We ran r2SCAN on the 193Ir Mössbauer effect in monoclinic F6IrNa in No. 12 and found that its Ir isomer shift relative to Ir metal is -0.42 mm/s.